Computed values

According to r2SCAN meta-GGA, Ta₃C₂ (R-3m, No. 166) has a ρ of 14.82 g/cm3, a decomposition energy ΔEd (compound minus competing phases) of 3 meV/atom, a cohesive energy of 8.48 eV/atom and a total DOS at the Fermi energy of 0.24 per eV per atom.

According to r2SCAN meta-GGA, ZnHf (Pm-3m, No. 221) has a ρ of 11.53 g/cm3, a decomposition energy ΔEd (compound minus competing phases) of 7 meV/atom, a cohesive energy of 4.19 eV/atom and a total DOS at the Fermi energy of 0.24 per eV per atom.

At the r2SCAN meta-GGA level, V₂HfCaO₈ (I-4, No. 82) shows a ρ of 5.57 g/cm3, a decomposition energy ΔEd (compound minus competing phases) of 12 meV/atom and a cohesive energy of 6.44 eV/atom.

At the r2SCAN+rVV10 level, HgAg₂GeSe₄ (I-42m, No. 121) shows a ρ of 6.38 g/cm3, a decomposition energy ΔEd (compound minus competing phases) of 22 meV/atom and a cohesive energy of 2.95 eV/atom.

At the r2SCAN meta-GGA level, Ni₅₀Zr₅₀ metallic glass (remark: a learned potential made the glass) shows a mass density of 7.53 g/cm3.

According to r2SCAN+rVV10, PtSnO₆C (P2₁, No. 4) has a ρ of 6.33 g/cm3, a decomposition energy ΔEd (compound minus competing phases) of 79 meV/atom and a cohesive energy of 5.08 eV/atom.

At the r2SCAN meta-GGA level, Ga₁₀CdO₁₆ (R3m, No. 160) shows a ρ of 6.14 g/cm3, a decomposition energy ΔEd (compound minus competing phases) of 27 meV/atom and a cohesive energy of 4.78 eV/atom.

According to OFR2, Fe4AlGe (P3m1) has a ρ of 7.88 g/cm3 and a total DOS at the Fermi energy of 0.91 per eV per atom.

At the a learned potential level, a-Si₅As₂₇Te₁₂.₂S₅₅.₈ shows a mass density of 3.193 g/cm3, an atomic density (N) of 34.881 atoms/nm³ and a MCN of 2.385.

At the r2SCANh level, half-Heusler PbAuLa shows a ρ of 10.37 g/cm3 and a decomposition energy ΔEd (compound minus competing phases) of -122 meV/atom.

At the r2SCAN+rVV10 level, CrGa₂ScSe₆ (Cm, No. 8) shows a ρ of 5.15 g/cm3, a decomposition energy ΔEd (compound minus competing phases) of 74 meV/atom and a cohesive energy of 4.01 eV/atom.

At the r2SCAN meta-GGA level, ScFe₂CaN₃ (P2₁/m, No. 11) shows a ρ of 4.67 g/cm3, a decomposition energy ΔEd (compound minus competing phases) of 133 meV/atom and a cohesive energy of 5.15 eV/atom.

At the r2SCAN meta-GGA level, AlMgH₅ (C222₁, No. 20) shows a ρ of 1.50 g/cm3, a decomposition energy ΔEd (compound minus competing phases) of 9 meV/atom and a cohesive energy of 2.57 eV/atom.

At the r2SCAN meta-GGA level, V3In2Sn5 (P6/mmm) shows a ρ of 5.91 g/cm3, a decomposition energy ΔEd (compound minus competing phases) of 183 meV/atom, a cohesive energy of 3.41 eV/atom and a total DOS at the Fermi energy of 0.64 per eV per atom.

According to r2SCAN+rVV10, amorphous 49.5Nb₂O₅·33.9Ta₂O₅·16.5HfO₂ (remark: a learned potential made the glass) has a mass density of 5.76 g/cm3.

At the r2SCAN meta-GGA level, Zr₄Ge₃Si₄P (Amm2, No. 38) shows a ρ of 5.81 g/cm3, a decomposition energy ΔEd (compound minus competing phases) of 108 meV/atom, a cohesive energy of 5.35 eV/atom and a total DOS at the Fermi energy of 0.38 per eV per atom.

According to r2SCAN+rVV10, ScLaC₂ (C2/m, No. 12) has a ρ of 5.00 g/cm3, a decomposition energy ΔEd (compound minus competing phases) of 152 meV/atom, a cohesive energy of 6.28 eV/atom and a total DOS at the Fermi energy of 0.20 per eV per atom.

According to r2SCAN meta-GGA, Al₄SmBa (F-43m, No. 216) has a ρ of 4.77 g/cm3, a decomposition energy ΔEd (compound minus competing phases) of 98 meV/atom and a total DOS at the Fermi energy of 0.44 per eV per atom.

According to r2SCAN meta-GGA, GaAgSi₂As₄ (I-4, No. 82) has a ρ of 4.96 g/cm3, a decomposition energy ΔEd (compound minus competing phases) of 50 meV/atom and a cohesive energy of 3.44 eV/atom.

At the r2SCAN meta-GGA level, MnCsSe₂ (I-42d, No. 122) shows a ρ of 4.38 g/cm3, a cohesive energy of 3.27 eV/atom and a total DOS at the Fermi energy of 0.429 per eV per atom.

At the r2SCAN meta-GGA level, Ga₂Cd₂Sr (I4/mmm, No. 139) shows a ρ of 6.41 g/cm3, a decomposition energy ΔEd (compound minus competing phases) of -17 meV/atom, a cohesive energy of 2.33 eV/atom and a total DOS at the Fermi energy of 0.32 per eV per atom.

At the r2SCAN meta-GGA level, ScSr₂SbO₆ (P2₁/c, No. 14) shows a ρ of 5.58 g/cm3, a decomposition energy ΔEd (compound minus competing phases) of -94 meV/atom and a cohesive energy of 5.69 eV/atom. In the lab, ScSr2SbO6 (tetragonal) shows a density of 5.49 g/cm³.

According to r2SCAN+rVV10, amorphous 75.8SiO₂·18.6La₂O₃·5.6B₂O₃ (remark: a learned potential made the glass) has a mass density of 3.73 g/cm3.

At the r2SCAN meta-GGA level, Ni₂YSi₂ (I4/mmm, No. 139) shows a ρ of 5.94 g/cm3, a decomposition energy ΔEd (compound minus competing phases) of -59 meV/atom, a cohesive energy of 5.42 eV/atom and a total DOS at the Fermi energy of 0.52 per eV per atom.

According to r2SCAN meta-GGA, YCu2Al5 (Immm) has a ρ of 4.37 g/cm3, a decomposition energy ΔEd (compound minus competing phases) of 12 meV/atom, a cohesive energy of 4.11 eV/atom and a total DOS at the Fermi energy of 0.27 per eV per atom.

According to r2SCAN meta-GGA, Si₂₉C₃₁ (Cm, No. 8) has a ρ of 3.23 g/cm3, a decomposition energy ΔEd (compound minus competing phases) of 53 meV/atom and a cohesive energy of 6.43 eV/atom.

According to r2SCAN meta-GGA, AgCrSe2 (R3m) (remark: elastically unstable) has a ρ of 6.59 g/cm3.

According to r2SCAN+U, CoBaF₆ (R-3m, No. 166) has a ρ of 4.75 g/cm3 and a decomposition energy ΔEd (compound minus competing phases) of -88 meV/atom.

At the r2SCAN meta-GGA level, CuNiSi (P6₃/mmc, No. 194) shows a ρ of 7.44 g/cm3, a decomposition energy ΔEd (compound minus competing phases) of 51 meV/atom, a cohesive energy of 4.68 eV/atom and a total DOS at the Fermi energy of 0.23 per eV per atom.

According to r2SCAN+rVV10, RuLa₃I₃ (P2₁/m, No. 11) has a ρ of 5.86 g/cm3.

According to r2SCAN+U, Np₃LaK₄O₁₂ (C2/m, No. 12) has a ρ of 6.14 g/cm3.

At the HSE06 hybrid DFT level, ZnCd₂S₃ (P3m1, No. 156) shows a ρ of 4.532 g/cm3, a mean distance to the closest neighbouring atom of 2.446 Å, an a of 4.045 Å, a cell length c of 9.992 Å and a S-site bond length averaged over the 4 nearest neighbours of 2.486 Å.